First-principles data

Q: What does PET-OMat-S (machine-learned potential) give for Ru (ruthenium metal) [Pm-3n]?
A: The lowest optical-branch frequency at the BZ center (negative for an imaginary mode) is 67.47 1/cm.

Q: What does r2SCAN give for W2IrPt [Pmm2]?
A: The per-atom electron population of the occupied W(5d) states is 5.0, the centre of gravity of the occupied W 5d states with respect to the Fermi energy is -3.06 eV, the per-atom electron population of the occupied Ir(5d) states is 7.8, the centre of gravity of the occupied Ir 5d states with respect to the Fermi energy is -3.61 eV, the per-atom electron population of the occupied Pt(5d) states is 8.7 and the centre of gravity of the occupied Pt 5d states with respect to the Fermi energy is -4.76 eV.

Q: What does r2SCAN+rVV10 give for C10H9AgF3N3O3S [P-1]?
A: The calculated bandgap energy is 3.53 eV.

Q: What does r2SCAN+rVV10 give for AgSb4 [P21/c]?
A: The bulk resistivity times mean free path along the axis where the product is largest is 37.3 ×10⁻¹⁶ Ω m².